Calculated properties

* NiCu<sub>3</sub>Al intermetallic in I4mm, no. 107: EAM (force field) (remark: doubtful: it relaxed to a cell whose proportions differ from the given one's by over 8%) unit cell volume 129.2 Å³, number of formula units Z 2
* ZrSi<sub>4</sub>C<sub>5</sub> in I-4, no. 82: DFT (PBEsol) conventional cell volume (Z = 2) 226.8 Å³
* La2IrGa in Amm2: r2SCAN+rVV10 unit cell volume 203.1 Å³, number of atoms in the cell 8
* Cs2Sr2PBi in P4mm: DFT-LDA unit cell volume 243.4 Å³, number of atoms in the cell 6